Calculated properties

formula; space group; method; remark; result
Hf2PS; R3m, No. 160; r2SCAN; -; "wavelength (dip in reflectance) 400 nm; reflectance (dip in reflectance) 29 %"
C7H6N2; P21, No. 4; r²SCAN+D3(BJ); doubtful; hole mass (harmonic mean over directions) 6.902 m_e
BaSi2PN5; P212121, No. 19; r²SCAN+rVV10; -; "shear modulus 99 GPa; Young's modulus 252 GPa"
La2BiRhO6; P21/c; r2SCAN; -; "electron density of states mass 2.9 m_e; effective density of conduction states at 300 K 1.2e+20 per cm³; distance to the next conduction band 0.00 eV; hole mass 3.0 m_e; hole density of states mass 4.7 m_e; effective density of valence states at 300 K 2.5e+20 per cm³"